{"compound": "cubic Sr3AsCl3", "space_group": "Pm-3m, No. 221", "method": "PET-OMat-S+D3(BJ) (machine-learned potential)", "volume of the unit cell [Å³]": 221.5, "number of formula units Z": 1}
{"compound": "tetragonal MoMgO4", "space_group": "I4_1/a, No. 88", "method": "GGA-PBEsol", "volume of the unit cell (Z = 4) [Å³]": 259.6, "volume per atom [Å³]": 10.82}